Crystal  Symmetry  Case  expt.  Theory  Remark  Result
arsenopyrite-type RuSbTe  P21/c  -  density 8.87 g/cm³ (arsenopyrite type, 298 K, X-ray density)  r2SCAN  -  density 8.64 g/cm3; energy relative to competing phases -37 meV/atom; cohesive energy per atom 4.08 eV per atom
amorphous Zr51Si29N20  -  -  -  r2SCAN  a learned potential made the glass  density 5.663 g/cm3; ⟨CN⟩ 10.23; bond length averaged over all bonds 2.843 Å; energy of formation -0.969 eV per atom
Cd2C2O3SI4  P1  -  -  r2SCAN  -  density 3.78 g/cm3; energy relative to competing phases 50 meV/atom; cohesive energy per atom 3.65 eV per atom
Sc2Ni3Ru  P63/mmc  -  -  r2SCAN  -  density 7.21 g/cm3
amorphous Fe80Ge8B12  -  -  -  r2SCAN  a learned potential made the glass  density 7.533 g/cm3; ⟨CN⟩ 12.205; bond length averaged over all bonds 2.526 Å; energy of formation 0.055 eV per atom
La2P3N7  P-421m  -  -  r2SCAN  -  density 5.19 g/cm3; energy relative to competing phases 25 meV/atom; cohesive energy per atom 5.53 eV per atom
TaWB2  Amm2  -  -  r2SCAN  -  density 14.91 g/cm3; energy relative to competing phases -7 meV/atom; cohesive energy per atom 7.72 eV per atom; electronic DOS g(E_F) 0.33 per eV per atom
Fe2Nb2O7  C2/m  -  -  r2SCAN+U  -  density 4.47 g/cm3
Co16Si15As  R3  -  -  r2SCAN  -  density 6.87 g/cm3; energy relative to competing phases 156 meV/atom; cohesive energy per atom 4.95 eV per atom; electronic DOS g(E_F) 0.32 per eV per atom
YCuMo2O8  P-1  -  -  PBEsol  -  density 5.208 g/cm3; average nearest-neighbor distance 1.854 Å; a-axis lattice constant 4.952 Å; unit cell dimension b 5.989 Å; unit cell dimension c 6.004 Å; ⟨d⟩ from the Mo site to its 6 NNs 1.957 Å
Ac2Ga2Te  R-3m  -  -  rev-vdW-DF2  -  density 7.86 g/cm3; energy relative to competing phases -46 meV/atom; electronic DOS g(E_F) 0.29 per eV per atom
Pb9Nb8S16F18  P-3  -  -  r2SCAN  -  density 5.78 g/cm3; energy relative to competing phases 113 meV/atom; cohesive energy per atom 4.60 eV per atom; electronic DOS g(E_F) 0.28 per eV per atom
Y3C2  P-3m1  -  -  rev-vdW-DF2  -  density 4.71 g/cm3; energy relative to competing phases 11 meV/atom; electronic DOS g(E_F) 0.45 per eV per atom
Mg3TiO4  P-3m1  -  -  r2SCAN+U  -  density 3.96 g/cm3; energy relative to competing phases 60 meV/atom
Pb3TiO6  Cmc21  -  -  r2SCAN+rVV10  -  density 8.36 g/cm3; energy relative to competing phases 113 meV/atom; cohesive energy per atom 4.90 eV per atom
BaSrInTaO6  R3  -  -  r2SCAN  -  density 7.36 g/cm3; energy relative to competing phases 15 meV/atom; cohesive energy per atom 6.09 eV per atom
Mn2NbO6  P42nm  -  -  r2SCAN+U  -  density 5.24 g/cm3; energy relative to competing phases 29 meV/atom
ScTa3N4  P-3m1  -  -  r2SCAN  -  density 12.53 g/cm3; energy relative to competing phases 169 meV/atom; cohesive energy per atom 7.32 eV per atom; electronic DOS g(E_F) 0.29 per eV per atom
LiBa4CeCd4P7  R3m  -  -  r2SCAN  -  density 5.03 g/cm3; energy relative to competing phases 40 meV/atom; cohesive energy per atom 3.43 eV per atom
rock salt RbCl  -  non-spin-polarized  RbCl (Fm-3m): cohesive energy 3.35 eV per atom (from formation heats); RbCl (NaCl type, Fm-3m): density 2.76 g/cm³  r2SCAN  -  density 2.78 g/cm3; cohesive energy per atom 3.25 eV per atom
Mg2Hf6CN7  Fm-3m  -  -  r2SCAN  -  density 11.18 g/cm3; energy relative to competing phases -5 meV/atom; cohesive energy per atom 6.91 eV per atom; electronic DOS g(E_F) 0.10 per eV per atom
BaTi2TlO6  Cm  -  -  r2SCAN  -  density 5.610 g/cm3; average nearest-neighbor distance 1.971 Å; a-axis lattice constant 9.532 Å; unit cell dimension b 5.756 Å; lattice parameter β (conventional cell) 116.5 deg
Cs2PdCl6  Fm-3m  -  a = 10.16 Å (K2PtCl6 type)  r2SCAN  -  density 3.551 g/cm3; average nearest-neighbor distance 2.628 Å; a-axis lattice constant 10.30 Å; mean first-shell distance at the Cl site 2.336 Å
PtPd3  Cmmm  -  -  r2SCAN  -  density 14.26 g/cm3; average nearest-neighbor distance 2.764 Å; a-axis lattice constant 5.527 Å; unit cell dimension b 7.820 Å; unit cell dimension c 2.772 Å; minimum distance from Pt to any other atom 2.764 Å